Simulation summary

Compound; Space group; Method; Remark; Result
CoZr2Si3; P63/mmc, No. 194; DFT (r2SCAN); -; "conventional cell volume 173.3 Å³; number of atoms in the cell 12; volume per atom 14.44 Å³"
Fe; Fm-3m; DFT (r2SCAN); doubtful; cell volume (4 atoms) 39.71 Å³
HgYCsSe3; Cmcm, No. 63; vdW-DF-cx; -; "unit cell volume 730.8 Å³; number of atoms in the cell 24"
Cu2IrZr; I4/mmm, No. 139; DFT (r2SCAN); -; "volume of the conventional unit cell (Z = 2) 116.6 Å³; volume per atom 14.57 Å³"
Pt8Ag; I4/mmm; DFT (r2SCAN); -; volume of the conventional unit cell (Z = 2) 277.9 Å³
SrSeO4; P21/c; DFT (LDA); -; "conventional cell volume 329.3 Å³; number of atoms in the cell 24"
InAlPSb; P3m1; SevenNet-l3i5 (machine-learned potential); -; "unit-cell volume 114.1 Å³; number of atoms in the cell 4; volume per atom 28.53 Å³"
In5N2AsSb2; Cm, No. 8; DFT (LDA); -; volume of the conventional unit cell (Z = 2) 474.3 Å³
L12 IrMn3; -; DFT (LDA); -; "unit cell volume 45.32 Å³; number of formula units Z 1"
HfTiGe; P4/nmm, No. 129; PET-OMat-S (machine-learned potential); -; "unit cell volume 110.8 Å³; number of formula units Z 2"
Zr2Rb3I7; P-1, No. 2; r²SCAN+rVV10; -; "unit cell volume (24 atoms) 954.0 Å³; volume per atom 39.75 Å³"
ZnYSi; P-6m2, No. 187; DFT (r2SCAN); -; unit-cell volume (3 atoms) 58.77 Å³
Zn8Mg2Se2Te5S3; Pm, No. 6; DFT (r2SCAN); -; "unit cell volume 504.8 Å³; number of formula units Z 1; volume per atom 25.24 Å³"
gallium bromide; P21/c, No. 14; DFT-PBEsol; -; unit cell volume (Z = 4) 547.5 Å³
BaOsIr5P2; P4/mmm; DFT-PBE; -; "unit cell volume (9 atoms) 157.5 Å³; volume per atom 17.50 Å³"
orthorhombic divanadium pentoxide; Pmmn, No. 59; r²SCANh; -; volume of the unit cell (Z = 2) 178.1 Å³
CrAl3O6; R-3, No. 148; hybrid DFT (HSE06); -; "cell volume V (hexagonal axes) 525.0 Å³; number of atoms in the cell 60"
GaBPAs; Pmm2, No. 25; SCAN; -; cell volume V (4 atoms) 67.24 Å³
Mg3NiAu2; P4/mmm; DFT (r2SCAN); -; "cell volume V 97.12 Å³; number of formula units Z 1"
tin monophosphide; P-3m1, No. 164; DFT (LDA); -; "unit cell volume 96.49 Å³; number of atoms in the cell 4"
ZnAs; Pbca; r²SCAN+D3; -; "unit cell volume 304.3 Å³; number of atoms in the cell 16"
zirconium(IV) selenide; R-3m, No. 166; vdW-DF-cx; -; "unit cell volume (hexagonal axes, 9 atoms) 235.7 Å³; volume per atom 26.19 Å³"
AlHf2; I4/mmm, No. 139; DFT (LDA); -; conventional cell volume (6 atoms) 114.9 Å³
NaCdO2; P4/mmm, No. 123; DFT-PBEsol; -; "cell volume V 48.45 Å³; number of formula units Z 1"
RuBiO3; R3c, No. 161; DFT-PBEsol; -; "conventional cell volume (hexagonal axes, Z = 6) 353.6 Å³; volume per atom 11.79 Å³"
WNb2TiP4; Pmm2, No. 25; PET-OMat-S (machine-learned potential); -; cell volume (8 atoms) 124.3 Å³
Na2ZnC2O6; R-3m, No. 166; DFT (r2SCAN); -; "cell volume V (hexagonal axes) 350.8 Å³; number of formula units Z 3; volume per atom 10.63 Å³"
TlKGeS3; C2/m, No. 12; r²SCAN+rVV10; -; unit cell volume (Z = 4) 650.2 Å³
chromium(VI) sulfide; Im-3, No. 204; DFT-PBE; -; "unit cell volume 513.9 Å³; number of atoms in the cell 32; volume per atom 16.06 Å³"
germanium(II) telluride; P63/mmc, No. 194; DFT-PBEsol; -; "unit cell volume (Z = 2) 109.6 Å³; volume per atom 27.40 Å³"
Cs2GeF2Cl4; I4/mmm, No. 139; DFT (r2SCAN); -; "unit cell volume (18 atoms) 512.0 Å³; volume per atom 28.44 Å³"
Cd3Se2S; Cc, No. 9; r²SCAN+rVV10; -; volume of the unit cell (Z = 4) 653.0 Å³